Simulation summary

Formula  Space group  Functional  Unit cell volume (hexagonal axes) [Å³]  Number of atoms in the cell
NaBO2  R-3m  DFT-r2SCAN  159.2  12